First-principles data

When ZnMgTe2 (Cm) is calculated with r2SCAN, the powder d_eff is 14.2 pm/V, the largest second-harmonic generation d coefficient for all-parallel polarisations is 29.5 pm/V and the Miller coefficient is 0.100 pm/V.